Hg2SbF6 (space group P-1, no. 2) was studied in r2SCAN meta-GGA, where its electronic dielectric permittivity εel (r2SCAN meta-GGA) equals 11.57.
Within r2SCAN meta-GGA, LiAuGe2Cl6 (space group P1, no. 1) is found to have an electronic dielectric permittivity εel (r2SCAN meta-GGA) of 3.19.
Cs2Te2S (space group Cc) was studied in r2SCAN meta-GGA, where its electronic dielectric permittivity εel (r2SCAN meta-GGA) equals 6.27.
yttrium scandate (space group R3c, no. 161) was studied in r2SCAN meta-GGA, where its electronic dielectric permittivity εel (r2SCAN meta-GGA) equals 4.17.
Within r2SCAN meta-GGA, Y2Si3O3N4 (space group P-421m) is found to have an electronic dielectric permittivity εel (r2SCAN meta-GGA) of 4.18.
Within r2SCAN meta-GGA, chalcopyrite lithium indium telluride is found to have an electronic dielectric permittivity εel (r2SCAN meta-GGA) of 6.43.
rock-salt cesium hydride was studied in r2SCAN meta-GGA, where its electronic dielectric permittivity εel (r2SCAN meta-GGA) equals 2.86.
Within r2SCAN meta-GGA, Na3BiO(OH)4·2H2O (space group P-1, no. 2) is found to have an electronic dielectric permittivity εel (r2SCAN meta-GGA) of 2.76.